Calculated properties

Crystal & Symmetry & Functional & Unit-cell volume [Å³] & Number of atoms in the cell & Volume per atom [Å³] \\
\hline
Gd3As2Bi & P-3m1 & DFT-PBEsol & 158.9 & 6 & 26.49 \\